Computed values

Ba3Al4 (space group Immm) by r2SCAN -> unit cell volume (Z = 2) 499.0 Å³
Mg2CuAu4In (space group R-3m) by r2SCAN -> cell volume V (hexagonal axes, Z = 3) 413.0 Å³, volume per atom 17.21 Å³
CaGa (space group Pm-3m) by r2SCAN -> cell volume (2 atoms) 48.56 Å³
PbSi2N4 (space group Pm) by GFN1-xTB (tight binding) -> volume of the conventional unit cell 178.2 Å³, number of formula units Z 2, volume per atom 12.72 Å³
MgPtPdSn (space group Pmmm) by SCAN -> volume of the unit cell (Z = 1) 65.48 Å³
In3O4 (space group Fd-3m) by r2SCAN+rVV10 -> volume of the conventional unit cell (Z = 8) 787.7 Å³
ScGaN2 (space group P3m1) by MACE-MPA-0 (machine-learned potential) -> unit cell volume (4 atoms) 52.35 Å³, volume per atom 13.09 Å³
Ba3UO6 (space group Fm-3m) by r2SCAN -> conventional cell volume 767.6 Å³, number of atoms in the cell 40
LiNi4Ga3Rh4O16 (space group P-4m2) by r2SCAN -> cell volume 290.9 Å³, number of atoms in the cell 28, volume per atom 10.39 Å³
Ga4ScAlAs6 (space group Cm) by PBE -> unit-cell volume (24 atoms) 591.3 Å³, volume per atom 24.64 Å³
CsUF6 (space group R-3) by optPBE-vdW -> volume of the conventional unit cell (hexagonal axes, 24 atoms) 467.2 Å³, volume per atom 19.47 Å³
Li3HgZn2In3S9 (space group Cm) by r2SCAN -> volume of the conventional unit cell (Z = 2) 715.0 Å³, volume per atom 19.86 Å³
ZnAsInS4 (space group Imma) by PBEsol -> unit cell volume (Z = 4) 576.6 Å³
KCuTe (space group P213) by PBEsol -> unit-cell volume (Z = 4) 341.9 Å³
SrSbAsO6 (space group P312) by r2SCAN+rVV10 -> volume of the unit cell (Z = 1) 120.1 Å³
FeMoN2 (space group P63/mmc) by r2SCAN -> volume of the unit cell 77.68 Å³, number of formula units Z 2, volume per atom 9.710 Å³
CaRh2Ga2 (space group I4/mmm) by r2SCAN -> unit cell volume (10 atoms) 181.2 Å³
Si5C7 (space group Cm) by GFN1-xTB (tight binding) -> cell volume 270.5 Å³, number of formula units Z 2, volume per atom 11.27 Å³
NbS (niobium monosulfide) (space group Cmcm) by CHGNet 0.3.0 (machine-learned potential) -> unit cell volume 126.5 Å³, number of formula units Z 4
Sc4Si3GeO14 (space group R-3m) by r2SCAN -> volume of the conventional unit cell (hexagonal axes) 619.6 Å³, number of formula units Z 3
stannite Cu2CdGeSe4 (space group I-42m) by MACE-MPA-0 (machine-learned potential) -> volume of the unit cell 383.3 Å³, number of formula units Z 2
In2GaAl3P6 (space group P31m) by GFN1-xTB (tight binding) -> unit-cell volume (12 atoms) 276.6 Å³
BaGe (barium monogermanide) (space group P212121) by r2SCAN -> unit cell volume (16 atoms) 521.0 Å³
Y3Pt2Ni3 (space group P-62m) by PBEsol -> cell volume 143.4 Å³, number of formula units Z 1
CdS (cadmium sulfide) (space group P42/mnm) by r2SCAN -> volume of the conventional unit cell 213.9 Å³, number of atoms in the cell 8
hcp Zn (space group P63/mmc) by PBE+D3 -> unit cell volume 29.26 Å³, number of atoms in the cell 2
Sr2ScNbO6 (space group I4/m) by optPBE-vdW -> volume of the conventional unit cell 268.6 Å³, number of atoms in the cell 20
Co3Pd5 (space group P4/mmm) by r2SCAN -> volume of the unit cell 108.3 Å³, number of formula units Z 1, volume per atom 13.54 Å³
In2Ga3As3Sb2 (space group R3m) by PBEsol+D3(BJ) -> volume of the conventional unit cell (hexagonal axes, 30 atoms) 791.7 Å³
Li7Ba2Pd (space group R3m) by PBEsol -> unit-cell volume (hexagonal axes) 794.4 Å³, number of formula units Z 3, volume per atom 26.48 Å³
Ga4GeSb2Te (space group I-42m) by HSE06 -> unit-cell volume (Z = 2) 445.1 Å³
Cs2AuAlI6 (space group P4/mmm) by r2SCAN -> unit cell volume (Z = 1) 397.7 Å³